Simulation summary

| formula | space group | case | functional | isomer shift against Ir metal (Ir) [mm/s] |
|---|---|---|---|---|
| Li3Mg2IrO6 | C2/m | 193Ir Mössbauer spectrum | DFT-r2SCAN | -0.01 |
| Ir2Ga13 | P-1 | 193Ir Mössbauer spectrum | DFT-r2SCAN | -0.01 |
| CsIrO4 | I41/a | 193Ir Mössbauer spectrum | DFT-r2SCAN | 2.38 |
| La2IrAuZn4 | #38 | 193Ir Mössbauer spectrum | DFT-r2SCAN | 0.86 |
| IrGa3 | Cmcm | 193Ir Mössbauer spectrum | DFT-r2SCAN | -0.12 |
| Ba2NiIrIn4 | Amm2 | 193Ir Mössbauer spectrum | DFT-r2SCAN | 0.11 |
| RhIrB | #43 | 193Ir Mössbauer spectrum | DFT-r2SCAN | -0.03 |
| La4IrSn2 | C2/m | 193Ir Mössbauer spectrum | DFT-r2SCAN | 3.16 |
| IrBrCl3 | #9 | 193Ir Mössbauer spectrum | r2SCAN+rVV10 | -1.13 |